VMg5O6 in #12 | r2SCAN+rVV10 | volume of the unit cell (Z = 2): 224.9 Å³
CuLiO in #139 | r2SCAN | cell volume V (24 atoms): 269.5 Å³
ordered Ta2Mo0.5W0.5CN2 in #8 | PET-OMat-S (machine-learned potential) | unit cell volume: 259.7 Å³ | number of atoms in the cell: 24 | volume per atom: 10.82 Å³
rock-salt LaAs in #225 | rSCAN | cell volume: 238.3 Å³ | number of atoms in the cell: 8